DFT results

At the PBE0 level, La3Si2 in P4/mbm, No. 127 shows a unit-cell volume of 282.3 Å³ and a number of formula units Z of 2.

At the r2SCAN level, K3EuGe2O7 in P63/mmc, No. 194 shows a unit cell volume of 462.0 Å³ and a number of atoms in the cell of 26.

According to r2SCAN, Li3Y3ZrO8 in C222 has a volume of the unit cell of 396.3 Å³ and a number of atoms in the cell of 30.

At the MACE-MPA-0 (machine-learned potential) level, NbW4GeSi9 in I4mm, No. 107 shows a volume of the unit cell of 416.3 Å³, a number of atoms in the cell of 30 and a volume per atom of 13.88 Å³.